With r2SCAN, we obtain for MgGeTeO<sub>6</sub> [P-31c, #163] (at 600 K) a median phonon MFP for thermal transport of 18 nm, a median group velocity of heat-carrying phonons of 3.6 km/s and a median lifetime of the phonons responsible for heat conduction of 4.2 ps.
Calculations on NaCl2 [I4/mmm] with HLE16 yield a direction-averaged optical dielectric constant of 2.328, a n<sub>∞</sub> (orientational average) of 1.526 and an optical anisotropy Δn (n<sub>e</sub> − n<sub>o</sub>) of 0.456.
With r²SCAN with HSE06 band edges, we obtain for arsenic on the silicon site in coesite (silicon dioxide) [C2/c, #15] (site 8f at 0.22 0.41 0.46) an emission linewidth at 300 K for hole capture by the 0 charge state of 1.03 eV.
With HSE06, we obtain for Pu<sub>2</sub>PdK<sub>3</sub>O<sub>9</sub> [P-3m1, #164] a calculated spin-resolved band gap (one channel) of 2.97 eV.
With r²SCAN+rVV10, we obtain for ScCsTe<sub>2</sub> [R-3m, #166] an E_above_hull of 0.0 meV atom⁻¹, an E<sub>coh</sub> of 3.98 eV/atom, a D<sub>calc</sub> of 5.07 g/cm3 and a ΔH<sub>f</sub> (incl. SOC) of -1.476 eV/atom.
Calculations on NiRe<sub>5</sub> [P4/mmm, #123] with PBEsol+DMFT yield a largest paramagnetic-state d-shell local moment at long times of 0.108 μB, a largest unscreened (instantaneous) d-shell local moment of 1.068 μB and a mass enhancement factor of 1.084.
Calculations on electrons in CuAlTe2 [I-42d] with r²SCAN + spin-orbit coupling yield a S (300 K, doping 1e+18 cm⁻³) of -542 μV K⁻¹, a S (300 K, doping 1e+19 cm⁻³) of -348 μV K⁻¹, a S (300 K, doping 1e+20 cm⁻³) of -182 μV K⁻¹ and a S (300 K, doping 1e+21 cm⁻³) of -67 μV K⁻¹.
Calculations on KPrS<sub>2</sub>(10-14) deposited on InGaAs<sub>2</sub>(100) [zincblende (110)] with r²SCAN+rVV10 with HSE06 band edges (remark: 4f levels left out) yield a VBO (KPrS<sub>2</sub> relative to InGaAs<sub>2</sub>) of -1.65 eV and a CBO (KPrS<sub>2</sub> relative to InGaAs<sub>2</sub>) of 0.86 eV.
Calculations on GaCoRe<sub>2</sub> [F-43m, #216] with SevenNet-l3i5 (machine-learned potential) yield a lowest Γ-point phonon frequency excluding acoustic modes (imaginary reported as negative) of 77.36 cm-1.
Calculations on GaTi<sub>3</sub>C [Cmmm, #65] with r2SCAN (remark: metallic, and in good metals electrons carry most of the heat) yield a B/G ratio of 1.82, a longitudinal elastic wave velocity (v<sub>l</sub>) of 7.03 km/s, a transverse sound velocity of 3.96 km/s, an average sound velocity of 4.40 km/s, a Debye temperature θ<sub>D</sub> of 539 K and a glass limit of κ<sub>lat</sub> of 1.4 W m-1 K-1.
Calculations on OsCa<sub>3</sub>NaO<sub>6</sub> [R-3c, #167] with r2SCAN yield an in-plane (ab) hole effective mass of 5.6 m_e and a hole effective mass along the c axis of 8.3 m_e.
Calculations on ThPd<sub>3</sub>Cs<sub>2</sub>S<sub>6</sub> [Fmmm, #69] with r²SCAN+rVV10 yield a calculated direct gap E<sub>g</sub>,dir with spin-orbit coupling included of 1.55 eV.